Computed values

- (NH4)4(H6TeO6)2(P4O12)·2H2O (#2): r2SCAN+rVV10 Te 5s orbital occupancy per atom 0.7, centroid of the occupied Te 5s PDOS (E_VBM = 0) -9.86 eV, Te 5p orbital occupancy per atom 1.4, centroid of the occupied Te 5p PDOS (E_VBM = 0) -5.48 eV, O 2p orbital occupancy per atom 5.0, centroid of the occupied O 2p PDOS (E_VBM = 0) -2.40 eV
- AuY4C2 (#63): DFT-r2SCAN Y 4d orbital occupancy per atom 1.9, Au 5d orbital occupancy per atom 9.6, occupied Au 5d band centre relative to EF -5.04 eV, C 2p orbital occupancy per atom 3.4, occupied C 2p band centre relative to EF -1.49 eV
- ZrInBa2O6 (#123): DFT-r2SCAN Zr 4d orbital occupancy per atom 1.9, occupied Zr 4d band centre relative to EF -2.63 eV, O 2p orbital occupancy per atom 5.0, occupied O 2p band centre relative to EF -1.51 eV
- CuGdO2 (#166): DFT-r2SCAN Gd 5d orbital occupancy per atom 1.2, centroid of the occupied Gd 5d PDOS (E_VBM = 0) -3.61 eV, Gd 4f orbital occupancy per atom 7.1, centroid of the occupied Gd 4f PDOS (E_VBM = 0) -3.29 eV, Cu 3d orbital occupancy per atom 9.6, centroid of the occupied Cu 3d PDOS (E_VBM = 0) -0.98 eV
- Al6GaAuLa2 (#99): DFT-r2SCAN Ga 4s orbital occupancy per atom 1.0, occupied Ga 4s band centre relative to EF -7.43 eV, Ga 4p orbital occupancy per atom 2.3, occupied Ga 4p band centre relative to EF -3.38 eV, Al 3p orbital occupancy per atom 2.1, occupied Al 3p band centre relative to EF -3.48 eV